{"compound": "Co2La6Pd", "space_group": "P-31m, no. 162", "system": "P-31m-type order, 33% pairs of dissimilar atoms", "method": "MACE-MPA-0 (machine-learned potential)", "ΔE relative to the P-31m ordered structure (67% unlike pairs) [meV/atom]": 6.864}